First-principles data

[r2SCAN] monoclinic LaTa2NbN6 (C2/m): mass per unit volume = 7.55 g/cm³, energy above the convex hull of competing phases = 70 meV atom⁻¹, E_coh per atom = 6.78 eV atom⁻¹
[r2SCAN+rVV10] trigonal Ag3ZrNbS5 (P3): mass per unit volume = 5.51 g/cm³, energy above the convex hull of competing phases = 42 meV atom⁻¹, E_coh per atom = 4.68 eV atom⁻¹, D(EF) = 0.12 per eV per atom
[r2SCAN+rVV10] monoclinic Pr2Cd3Sb4 (Cm), treated as non-magnetic: mass per unit volume = 6.64 g/cm³, D(EF) = 0.088 per eV per atom
[r2SCAN+rVV10] monoclinic Li2Mg4BiSbTe2 (Cm): mass per unit volume = 4.07 g/cm³, energy above the convex hull of competing phases = 24 meV atom⁻¹, E_coh per atom = 2.84 eV atom⁻¹